Simulation summary

According to DFT-r2SCAN, tetragonal Au6MgGe (I4/mmm, No. 139) has an energy above hull of 92 meV/atom, a cohesive energy of 3.38 eV/atom, a states at Fermi level of 0.31 per eV per atom, an unenhanced Sommerfeld coefficient of 5.84 mJ/(mol K²), a density of 14.9 g/cm³ and a formation energy with spin-orbit coupling of -0.116 eV/atom.
At the DFT-r2SCAN level, orthorhombic Mn6CaGe6 (Immm, No. 71) shows an energy above hull of 72 meV/atom, a cohesive energy of 3.66 eV/atom, a states at Fermi level of 0.41 per eV per atom, an unenhanced Sommerfeld coefficient of 12.6 mJ/(mol K²) and a density of 6.50 g/cm³.